La4Ag [I4/mmm]
functional: r2SCAN meta-GGA
ΔE_hull: 0.0 meV per atom
crystal binding energy relative to isolated atoms: 3.85 eV atom⁻¹
density of states at the Fermi energy: 0.85 per eV per atom
bare Sommerfeld coefficient: 10.00 mJ/(mol K²)
crystallographic density D_x: 6.42 g/cm3

AgAu7 [Fm-3m]
functional: r2SCAN meta-GGA
ΔE_hull: 1 meV per atom
crystal binding energy relative to isolated atoms: 3.38 eV atom⁻¹
density of states at the Fermi energy: 0.26 per eV per atom
bare Sommerfeld coefficient: 4.80 mJ/(mol K²)
crystallographic density D_x: 17.65 g/cm3
ΔH_f (incl. SOC): -0.028 eV atom⁻¹

CaPtIn [Pnma, orthorhombic]
functional: r2SCAN meta-GGA
ΔE_hull: 0.0 meV per atom
crystal binding energy relative to isolated atoms: 4.33 eV atom⁻¹
density of states at the Fermi energy: 0.42 per eV per atom
bare Sommerfeld coefficient: 2.97 mJ/(mol K²)
crystallographic density D_x: 8.66 g/cm3
ΔH_f (incl. SOC): -0.917 eV atom⁻¹

Zr3TiAs4 [P3m1]
functional: r2SCAN meta-GGA
ΔE_hull: 7 meV per atom
crystal binding energy relative to isolated atoms: 5.41 eV atom⁻¹
density of states at the Fermi energy: 0.38 per eV per atom
bare Sommerfeld coefficient: 7.12 mJ/(mol K²)
crystallographic density D_x: 6.55 g/cm3

La₂Pt₃AuSb₄ [P4̄m2, tetragonal]
functional: r2SCAN meta-GGA
ΔE_hull: 67 meV per atom
crystal binding energy relative to isolated atoms: 4.76 eV atom⁻¹
density of states at the Fermi energy: 0.28 per eV per atom
bare Sommerfeld coefficient: 6.5 mJ/(mol K²)
crystallographic density D_x: 10.95 g/cm3
ΔH_f (incl. SOC): -0.885 eV atom⁻¹

Zr₂In₅ [P4/mbm, tetragonal]
functional: r2SCAN meta-GGA
ΔE_hull: 0.0 meV per atom
crystal binding energy relative to isolated atoms: 3.70 eV atom⁻¹
density of states at the Fermi energy: 0.52 per eV per atom
bare Sommerfeld coefficient: 8.61 mJ/(mol K²)
crystallographic density D_x: 7.57 g/cm3

Ni3Te2 [C2/m]
functional: r2SCAN+rVV10
ΔE_hull: 26 meV per atom
crystal binding energy relative to isolated atoms: 4.09 eV atom⁻¹
density of states at the Fermi energy: 0.74 per eV per atom
bare Sommerfeld coefficient: 8.75 mJ/(mol K²)
crystallographic density D_x: 7.96 g/cm3
ΔH_f (incl. SOC): -0.134 eV atom⁻¹

Hf₂V₃Mn [R3̄m, rhombohedral]
functional: r2SCAN meta-GGA
ΔE_hull: 0.0 meV per atom
crystal binding energy relative to isolated atoms: 5.09 eV atom⁻¹
density of states at the Fermi energy: 0.87 per eV per atom
bare Sommerfeld coefficient: 12.36 mJ/(mol K²)
crystallographic density D_x: 9.64 g/cm3
ΔH_f (incl. SOC): -0.102 eV atom⁻¹

CaPt₄Ga₆ [P6̄m2, hexagonal]
functional: r2SCAN meta-GGA
ΔE_hull: 14 meV per atom
crystal binding energy relative to isolated atoms: 4.57 eV atom⁻¹
density of states at the Fermi energy: 0.35 per eV per atom
bare Sommerfeld coefficient: 9.2 mJ/(mol K²)
crystallographic density D_x: 10.99 g/cm3
ΔH_f (incl. SOC): -0.746 eV atom⁻¹

La₂MgCo₂ [Cmmm, orthorhombic]
functional: r2SCAN meta-GGA
ΔE_hull: 55 meV per atom
crystal binding energy relative to isolated atoms: 3.84 eV atom⁻¹
density of states at the Fermi energy: 0.56 per eV per atom
bare Sommerfeld coefficient: 6.60 mJ/(mol K²)
crystallographic density D_x: 5.65 g/cm3

CaCu₃Mn₂Ru₂O₁₂ [C2/m, monoclinic]
functional: r2SCAN+U
ΔE_hull: 12 meV per atom
density of states at the Fermi energy: 0.09 per eV per atom
bare Sommerfeld coefficient: 4.2 mJ/(mol K²)
crystallographic density D_x: 6.06 g/cm3

U2Ta3Ge4 [Pnma]
functional: r2SCAN meta-GGA
ΔE_hull: 0.0 meV per atom
crystal binding energy relative to isolated atoms: 6.07 eV atom⁻¹
density of states at the Fermi energy: 0.60 per eV per atom
bare Sommerfeld coefficient: 12.78 mJ/(mol K²)
crystallographic density D_x: 12.79 g/cm3
ΔH_f (incl. SOC): -0.499 eV atom⁻¹